DFT results

compound	space group	functional	result
orthorhombic Gd₃MoO₇	Pnma	r2SCAN+U	mean electron effective mass 2.90 electron masses
Ag2ZnAl2	C2/c	r2SCAN meta-GGA	mean Bader charge (Ag) -0.70 e; mean Bader charge (Zn) -0.11 e; mean Bader charge (Al) 0.76 e